Calculated properties

CuCoNi$_{4}$Ru$_{2}$ (space group #21); HSE06; conventional cell volume (Z = 2) 179.9 Å³
Pd (space group #225); r2SCAN; conventional cell volume 59.96 Å³; number of atoms in the cell 4
MgSrBaH$_{6}$ (space group #156); LAK; conventional cell volume (Z = 1) 121.0 Å³
Al$_{2}$IrTa (space group #119); PBEsol; conventional cell volume (8 atoms) 120.6 Å³
CuC6H8O4·2H2O (space group P-1); r²SCAN+rVV10; conventional cell volume 197.2 Å³; number of atoms in the cell 25
W$_{2}$C (space group #58); r2SCAN; conventional cell volume (6 atoms) 74.58 Å³
RbSc2SbS5 (space group Fmmm); r2SCAN; conventional cell volume (72 atoms) 1784 Å³
Zn$_{8}$Pd$_{4}$Sr (space group #139); r2SCAN; conventional cell volume 421.2 Å³; number of atoms in the cell 26; volume per atom 16.20 Å³
TaKO$_{3}$ (space group #148); SevenNet-l3i5 (machine-learned potential); conventional cell volume (hexagonal axes) 472.3 Å³; number of atoms in the cell 30
Ba2F5 (space group Ibam); HSE06; conventional cell volume 478.9 Å³; number of atoms in the cell 28
KAsSe$_{2}$ (space group #9); r2SCAN; conventional cell volume (32 atoms) 1024 Å³
ScCl$_{3}$ (space group #148); r2SCAN; conventional cell volume (hexagonal axes) 652.3 Å³; number of atoms in the cell 24